DFT results

Ba2O12Sr2TlV3 in I41/acd by DFT-r2SCAN -> unit cell volume 2637 Å³, number of atoms in the cell 160
CN4Ta2W3 in P3m1 by DFT-PBE -> unit cell volume 106.6 Å³, number of formula units Z 1, volume per atom 10.66 Å³
C9H13AgBr2N4S in P-1 by r2SCAN+rVV10 -> unit cell volume (60 atoms) 712.2 Å³
Ti3Ge in I4/mmm by DFT-HSE06 -> unit cell volume 127.9 Å³, number of atoms in the cell 8, volume per atom 15.98 Å³
Ir2Mg in C2/m by DFT-r2SCAN -> unit cell volume 178.1 Å³, number of formula units Z 4
I2Pb in I4/mcm by DFT-PBE -> unit cell volume 467.4 Å³, number of atoms in the cell 12, volume per atom 38.95 Å³
CsLiMgO2 in C2/m by AM05 -> unit cell volume 308.4 Å³, number of formula units Z 4, volume per atom 15.42 Å³
BaCu5La4O13 in P4/m by DFT-r2SCAN -> unit cell volume (23 atoms) 286.3 Å³
In3As2Sb in I-4m2 by DFT-r2SCAN -> unit cell volume 368.1 Å³, number of formula units Z 2
Hf15Ga5Sn4 in Cmcm by DFT-r2SCAN -> unit cell volume (96 atoms) 1970 Å³
Ag2BeO4Si in I-4 by DFT-PBEsol -> unit cell volume 175.8 Å³, number of atoms in the cell 16
CoInMnNb in F-43m by DFT-PBEsol -> unit cell volume (Z = 4) 225.0 Å³
PRe3 in I-4 by DFT-PBEsol -> unit cell volume (Z = 8) 437.4 Å³
O7PuTa2 in C2/m by r2SCAN+U -> unit cell volume 483.6 Å³, number of atoms in the cell 40
N2OSi2 in Cmc21 by optB88-vdW -> unit cell volume (Z = 4) 240.0 Å³
AuSiAs in R3m by MS2 -> unit cell volume (hexagonal axes, 9 atoms) 200.1 Å³, volume per atom 22.23 Å³
AlB2Mn2 MAB phase by DFT-r2SCAN -> unit cell volume 89.08 Å³, number of atoms in the cell 10, volume per atom 8.908 Å³
FeNi7 in Fm-3m by DFT-r2SCAN -> unit cell volume (Z = 4) 341.8 Å³
hcp Mg in P63/mmc by EAM (force field) -> unit cell volume 45.56 Å³, number of atoms in the cell 2
Mn2InPaO6 in R3 by r2SCAN+U -> unit cell volume (hexagonal axes) 391.8 Å³, number of formula units Z 3, volume per atom 13.06 Å³
AlHLiO in Cm by r2SCAN+rVV10 -> unit cell volume (144 atoms) 1319 Å³
NbS3SeW in Pm by r2SCAN+rVV10 -> unit cell volume 116.5 Å³, number of formula units Z 1
Ce3Ga in Pm-3m by DFT (LDA) -> unit cell volume (Z = 1) 89.53 Å³
PbTe in Cmcm by r2SCAN+rVV10 -> unit cell volume (8 atoms) 270.2 Å³